{"formula": "MnW5Ta6", "sg": "Immm", "xc": "r²SCAN", "inverse volume compressibility [GPa]": 197}
{"formula": "ZnPtC4N4", "sg": "P42/mcm", "xc": "r²SCAN", "inverse volume compressibility [GPa]": 35.3}
{"formula": "LaSc3Se6", "sg": "P21/m", "xc": "r²SCAN", "inverse volume compressibility [GPa]": 65.6}
{"formula": "CuV3O8", "sg": "Cm", "xc": "r²SCAN", "inverse volume compressibility [GPa]": 54.2}
{"formula": "Sc3CNS", "sg": "P-3m1", "xc": "r²SCAN", "inverse volume compressibility [GPa]": 147}
{"formula": "La2AuSi2", "sg": "C2/m", "xc": "r²SCAN", "inverse volume compressibility [GPa]": 75.0}
{"formula": "AuSbS2", "sg": "P-1", "xc": "r2SCAN+rVV10", "inverse volume compressibility [GPa]": 17.2}
{"formula": "In3La5S", "sg": "P-1", "xc": "r²SCAN", "inverse volume compressibility [GPa]": 44.6}
{"formula": "V2SnO7", "sg": "Pa-3", "xc": "r²SCAN", "inverse volume compressibility [GPa]": 67.1}
{"formula": "Co4La2Ba2O11", "sg": "P2/m", "xc": "r2SCAN+U", "inverse volume compressibility [GPa]": 139}
{"formula": "InAgLa2", "sg": "P4/mmm", "xc": "r²SCAN", "inverse volume compressibility [GPa]": 50.9}
{"formula": "NASICON-type KZr2As3O12", "xc": "r²SCAN", "inverse volume compressibility [GPa]": 105}
{"formula": "WO3", "sg": "P-421m", "xc": "r²SCAN", "inverse volume compressibility [GPa]": 161, "expt.": "WO3 (P21/c): bulk modulus 27 GPa"}
{"formula": "AgMoS2O8", "sg": "C2/m", "xc": "r2SCAN+U", "inverse volume compressibility [GPa]": 31.1}
{"formula": "ThV2O9Se", "sg": "Pbcm", "xc": "r²SCAN", "inverse volume compressibility [GPa]": 108}